First-principles data

DFT (r2SCAN) gives CaRh$_{5}$P$_{2}$ (Immm, #71) a bulk modulus K of 179 GPa.
DFT (PBEsol) predicts that PtAg$_{5}$ (Cmmm, #65) (remark: without LO-TO splitting) has a highest optical phonon frequency at Γ of 184 cm⁻¹.
optB88-vdW predicts that Au$_{6}$In$_{2}$Bi$_{3}$Sb (Pm, #6) has a DOS near E$_{F}$ (about ±0.4 eV) of 0.361 states/eV per atom.
DFT (r2SCAN) gives Ta$_{2}$VRh$_{5}$ (Pbam, #55) a V–Rh nearest-neighbor distance of 2.63 Å and a Ta–Rh nearest-neighbor distance of 2.68 Å.
r2SCAN+rVV10 shifted to the HSE06 gap predicts that CrBrF6 (P21) has a lowest photon energy with direct absorption coefficient α$_{dir}$ ≥ 1 μm⁻¹ of 4.93 eV, a computed absorption onset relative to the band gap of 0.03 eV, a lowest photon energy with direct absorption coefficient α$_{dir}$ ≥ 10 μm⁻¹ of 5.14 eV, a direct contribution to the absorption coefficient at 589 nm of 0.00 per μm and a maximum theoretical PV efficiency for a 0.5-micrometer-thick absorber (direct absorption only) of 0.0 %.
hybrid DFT (HSE06) predicts that CdAlSbTe (Pmn2$_{1}$, #31) has a net magnetic moment μ of 0.00 μB/atom.
r2SCAN+U+rVV10 shifted to the HSE06 gap predicts that Li2Mn2Br7 (C2/m) has a n (λ = 589 nm, E at 21° to a) of 0.94, a refractive index at 589 nm in a direction 15° from the b axis of 1.35 and a refractive index at 589 nm at 27° to the c axis of 1.69.
r2SCAN+rVV10 gives Cr2RuS5 (C2/c) a mass per unit volume of 4.71 g cm⁻³ and a cohesive energy of 4.55 eV per atom.
DD-r2SCANH predicts that SiGe (P2$_{1}$, #4) has a computed direct band gap of 1.380 eV.
r2SCAN+rVV10 predicts that SrY$_{5}$Se$_{6}$ (C2/m, #12) has an average volume per atom of 24.4 A^3/atom.
r2SCAN+rVV10 gives Sr2CuGeSi2 (Fmmm) a net magnetic moment μ of 0.00 μB/atom.
HSE06 with spin–orbit coupling predicts that electrons in CdC2O4 (P21/c) has a thermoelectric power at 900 K and a carrier density of 1e+18 cm⁻³ of -846 μV/K, a thermoelectric power at 900 K and a carrier density of 1e+19 cm⁻³ of -647 μV/K, a thermoelectric power at 900 K and a carrier density of 1e+20 cm⁻³ of -449 μV/K and a thermoelectric power at 900 K and a carrier density of 1e+21 cm⁻³ of -250 μV/K.
r2SCAN shifted to the HSE06 gap with spin–orbit coupling predicts that KCaSbCl$_{6}$ (P312, #149) has a refractive index perpendicular to the c axis at 589 nm of 1.91 and a refractive index along the c axis at 589 nm of 1.88.
hybrid DFT (HSE06) predicts that a (0 1 0)-oriented surface of KGeF$_{2}$Cl (P2$_{1}$/m, #11) (8.8 Å thick) has a computed bandgap of 4.78 eV.
hybrid DFT (HSE06) gives Rb$_{2}$RuBr$_{4}$F$_{2}$ (C2/m, #12) a computed bandgap of 2.29 eV.
DFT (r2SCAN) predicts that BaAlSi$_{4}$O$_{3}$N$_{5}$ (Cmc2$_{1}$, #36) has an elastic tensor component C$_{11}$ of 325 GPa, an elastic tensor component C$_{12}$ of 60.5 GPa, an elastic tensor component C$_{13}$ of 93.2 GPa, an elastic tensor component C$_{22}$ of 223 GPa, an elastic tensor component C$_{23}$ of 106 GPa and an elastic tensor component C$_{33}$ of 293 GPa.